First-principles data

V$_2$MoSi (space group Ama2), (110) surface, 9.6 Å thick / r2SCAN+D3(BJ) / workfunction: 4.10 eV